{"compound": "cubic Cs2NaCrF6", "space_group": "Fm-3m, #225", "method": "BLYP", "net magnetic moment per formula unit [μB]": 3.0}
{"compound": "triclinic CrWCl5F", "space_group": "P1, #1", "method": "HSE06", "remark": "not the ground state", "net magnetic moment per formula unit [μB]": 0.00}
{"compound": "orthorhombic Ta6Cr3Co3C2", "space_group": "Imm2, #44", "method": "PBE", "net magnetic moment per formula unit [μB]": 0.03}
{"compound": "trigonal PtNi2", "space_group": "P-3m1, #164", "method": "PBEsol", "remark": "another spin order may be lower", "net magnetic moment per formula unit [μB]": 1.57}